Crystal	Space group	Functional	Volume of the unit cell [Å³]	Number of formula units Z
SnInSeCl	Pmn21, orthorhombic	optB86b-vdW	220.4	2